Calculated properties

According to HSE06+SOC, Zr2Ni2GaBi in I-42d has a undoped carriers of each sign (300 K) of 3.3e+14 per cm³, a undoped carriers of each sign (600 K) of 4.1e+17 per cm³ and a undoped carriers of each sign (900 K) of 6.1e+18 per cm³.
According to r²SCAN+SOC, Te2 W1 in P$\bar{6}$m2 (remark: The undoped crystal's own electrons and holes change the coefficient by 10 μV/K or more up to 10¹⁹ per cm³ at 900 K, and the second set's often at heavier doping and lower temperature too. Those values hang on the gap, and on giving electrons and holes the same relaxation time. r2SCAN usually makes a gap too narrow. HSE06 gives these bands a gap of 0.97 eV) has a undoped carriers of each sign (600 K) of 5.4e+16 per cm³ and a undoped carriers of each sign (900 K) of 1.5e+18 per cm³.
At the HSE06+SOC level, In2 S2 Se1 in P$\bar{3}$m1 shows a undoped carriers of each sign (600 K) of 8.3e+15 per cm³ and a undoped carriers of each sign (900 K) of 4.2e+17 per cm³.
At the r²SCAN+SOC level, P5 Y1 in P2$_{1}$/m (remark: The undoped crystal's own electrons and holes change the coefficient by 10 μV/K or more up to 10¹⁹ per cm³ at 600 K and up to 10²⁰ at 900 K, and the second set's often at heavier doping and lower temperature too. Those values, of which some even have their sign reversed, hang on the gap, and on giving electrons and holes the same relaxation time. r2SCAN usually makes a gap too narrow. HSE06 gives these bands a gap of 0.70 eV) shows a undoped carriers of each sign (300 K) of 2.5e+16 per cm³, a undoped carriers of each sign (600 K) of 1.8e+18 per cm³ and a undoped carriers of each sign (900 K) of 1.1e+19 per cm³.
At the HSE06+SOC level, CuInTeS in I212121 shows a undoped carriers of each sign (600 K) of 9.5e+15 per cm³ and a undoped carriers of each sign (900 K) of 2.3e+17 per cm³.
According to HSE06+SOC, C1 Hf2 Tl1 in P6$_{3}$/mmc has a undoped carriers of each sign (300 K) of 8.3e+21 per cm³, a undoped carriers of each sign (600 K) of 8.3e+21 per cm³ and a undoped carriers of each sign (900 K) of 8.3e+21 per cm³.
According to HSE06+SOC, Li6 Nb2 O7 in P$\bar{1}$ has a undoped carriers of each sign (900 K) of 1.1e+17 per cm³.
At the HSE06+SOC level, stannite Cu$_{2}$ZnSnS$_{4}$ shows a undoped carriers of each sign (600 K) of 3.9e+14 per cm³ and a undoped carriers of each sign (900 K) of 3.6e+16 per cm³.
At the r²SCAN+SOC level, Ba5As2OS in Cmc21 (remark: The undoped crystal's own electrons and holes change the coefficient by 10 μV/K or more up to 10¹⁸ per cm³ at 900 K, and the second set's often at heavier doping and lower temperature too. Those values hang on the gap, and on giving electrons and holes the same relaxation time. r2SCAN usually makes a gap too narrow. HSE06 gives these bands a gap of 1.12 eV) shows a undoped carriers of each sign (600 K) of 1.3e+16 per cm³ and a undoped carriers of each sign (900 K) of 3.9e+17 per cm³.
According to r²SCAN+SOC, 2H β-GaSe has a undoped carriers of each sign (900 K) of 8e+15 per cm³.
According to HSE06+SOC, Al1 P1 Pt5 in P4/mmm has a undoped carriers of each sign (300 K) of 1.2e+21 per cm³, a undoped carriers of each sign (600 K) of 1.2e+21 per cm³ and a undoped carriers of each sign (900 K) of 1.3e+21 per cm³.
According to r²SCAN+SOC, Ag1 O6 Y3 in P$\bar{1}$ (remark: The undoped crystal's own electrons and holes change the coefficient by 10 μV/K or more up to 10¹⁸ per cm³ at 900 K, and the second set's often at heavier doping and lower temperature too. Those values hang on the gap, and on giving electrons and holes the same relaxation time. r2SCAN usually makes a gap too narrow. HSE06 gives these bands a gap of 2.47 eV) has a undoped carriers of each sign (900 K) of 1.1e+17 per cm³.